Calculated properties

r²SCAN+U+rVV10, quasi-harmonic to first order gives MnBr2 in P-3m1 an αV/3 (300 K, r2SCAN+U) of 22.9 ppm/°C, an average Grüneisen parameter at 300 K (r2SCAN+U) of 0.86 and an αK_T at 300 K from r²SCAN+U of 1.27 MPa/K.